DFT results

BaAu2SnTe4 [I222] was studied in r2SCAN+rVV10, where its Pugh's ductility index (B/G) equals 2.53, its vl equals 2.39 km s⁻¹, its transverse acoustic velocity equals 1.22 km s⁻¹, its average elastic wave velocity vm equals 1.36 km s⁻¹, its Debye temp. equals 125 K and its κ_min equals 0.25 W/m-K. Within r2SCAN+rVV10, C8H6O5Pb [P21/c] is found to have a Pugh's ductility index (B/G) of 2.66, a vl of 3.80 km s⁻¹, a transverse acoustic velocity of 1.90 km s⁻¹, an average elastic wave velocity vm of 2.14 km s⁻¹, a Debye temp. of 293 K and a κ_min of 0.90 W/m-K. Sn4Rh2Ni [R-3m] was studied in r2SCAN (remark: metallic, and in good metals electrons carry most of the heat), where its Pugh's ductility index (B/G) equals 2.69, its vl equals 4.51 km s⁻¹, its transverse acoustic velocity equals 2.25 km s⁻¹, its average elastic wave velocity vm equals 2.52 km s⁻¹, its Debye temp. equals 279 K and its κ_min equals 0.69 W/m-K. Within r2SCAN, Ti3Ni3Ge2Si [P-62m] (remark: metallic, and in good metals electrons carry most of the heat) is found to have a Pugh's ductility index (B/G) of 1.89, a vl of 6.68 km s⁻¹, a transverse acoustic velocity of 3.72 km s⁻¹, an average elastic wave velocity vm of 4.14 km s⁻¹, a Debye temp. of 519 K and a κ_min of 1.4 W/m-K. Au2CaO4 [I41/a] was studied in r2SCAN, where its Pugh's ductility index (B/G) equals 2.15, its vl equals 4.51 km s⁻¹, its transverse acoustic velocity equals 2.42 km s⁻¹, its average elastic wave velocity vm equals 2.70 km s⁻¹, its Debye temp. equals 342 K and its κ_min equals 0.94 W/m-K. InIrRh2B [P4/mmm] was studied in r2SCAN (remark: metallic, and in good metals electrons carry most of the heat), where its Pugh's ductility index (B/G) equals 2.23, its vl equals 5.40 km s⁻¹, its transverse acoustic velocity equals 2.86 km s⁻¹, its average elastic wave velocity vm equals 3.20 km s⁻¹, its Debye temp. equals 395 K and its κ_min equals 1.1 W/m-K. C15H17N3O [P-1] was studied in r2SCAN+rVV10, where its Pugh's ductility index (B/G) equals 2.88, its vl equals 3.75 km s⁻¹, its transverse acoustic velocity equals 1.83 km s⁻¹, its average elastic wave velocity vm equals 2.05 km s⁻¹, its Debye temp. equals 298 K and its κ_min equals 0.98 W/m-K. Ba4OF6 [P42/nmc] was studied in r2SCAN, where its Pugh's ductility index (B/G) equals 2.73, its vl equals 4.21 km s⁻¹, its transverse acoustic velocity equals 2.09 km s⁻¹, its average elastic wave velocity vm equals 2.34 km s⁻¹, its Debye temp. equals 251 K and its κ_min equals 0.60 W/m-K. Al3Fe4V2 [P-3m1] was studied in r2SCAN (remark: metallic, and in good metals electrons carry most of the heat), where its Pugh's ductility index (B/G) equals 1.54, its vl equals 6.66 km s⁻¹, its transverse acoustic velocity equals 3.93 km s⁻¹, its average elastic wave velocity vm equals 4.36 km s⁻¹, its Debye temp. equals 561 K and its κ_min equals 1.5 W/m-K. Within r2SCAN, Ni6Ca2GeC [R-3m] (remark: metallic, and in good metals electrons carry most of the heat) is found to have a Pugh's ductility index (B/G) of 2.34, a vl of 5.79 km s⁻¹, a transverse acoustic velocity of 3.02 km s⁻¹, an average elastic wave velocity vm of 3.38 km s⁻¹, a Debye temp. of 419 K and a κ_min of 1.1 W/m-K. Ni5CuAl2 [I4/mmm] was studied in r2SCAN (remark: metallic, and in good metals electrons carry most of the heat), where its Pugh's ductility index (B/G) equals 2.09, its vl equals 6.46 km s⁻¹, its transverse acoustic velocity equals 3.49 km s⁻¹, its average elastic wave velocity vm equals 3.90 km s⁻¹, its Debye temp. equals 521 K and its κ_min equals 1.5 W/m-K. Within r2SCAN, Ga3CoTb8 [P63mc] is found to have a Pugh's ductility index (B/G) of 1.95, a vl of 3.36 km s⁻¹, a transverse acoustic velocity of 1.85 km s⁻¹, an average elastic wave velocity vm of 2.06 km s⁻¹, a Debye temp. of 210 K and a κ_min of 0.46 W/m-K. Rh3Ni3Fe2 [Pmmm] was studied in r2SCAN (remark: metallic, and in good metals electrons carry most of the heat), where its Pugh's ductility index (B/G) equals 2.20, its vl equals 5.93 km s⁻¹, its transverse acoustic velocity equals 3.16 km s⁻¹, its average elastic wave velocity vm equals 3.53 km s⁻¹, its Debye temp. equals 454 K and its κ_min equals 1.3 W/m-K. Ga3PdNb2 [P63/mmc] was studied in r2SCAN (remark: metallic, and in good metals electrons carry most of the heat), where its Pugh's ductility index (B/G) equals 1.94, its vl equals 5.72 km s⁻¹, its transverse acoustic velocity equals 3.16 km s⁻¹, its average elastic wave velocity vm equals 3.52 km s⁻¹, its Debye temp. equals 421 K and its κ_min equals 1.1 W/m-K. Al16Pd7Hf6 [Fm-3m] was studied in r2SCAN (remark: metallic, and in good metals electrons carry most of the heat), where its Pugh's ductility index (B/G) equals 1.62, its vl equals 5.72 km s⁻¹, its transverse acoustic velocity equals 3.32 km s⁻¹, its average elastic wave velocity vm equals 3.69 km s⁻¹, its Debye temp. equals 435 K and its κ_min equals 1.1 W/m-K. Within r2SCAN, Sc6InAl [P4/mmm] (remark: metallic, and in good metals electrons carry most of the heat) is found to have a Pugh's ductility index (B/G) of 1.50, a vl of 5.74 km s⁻¹, a transverse acoustic velocity of 3.41 km s⁻¹, an average elastic wave velocity vm of 3.77 km s⁻¹, a Debye temp. of 397 K and a κ_min of 0.87 W/m-K.